DFT results

## cubic Mn2VGe (Fm-3m), (110) surface plane
RPBE results
adsorption energy of intact N2 (RPBE): -1.05 eV

## orthorhombic Li4CaZn (Cmmm), (110) surface plane
RPBE results
adsorption energy of intact N2 (RPBE): -1.34 eV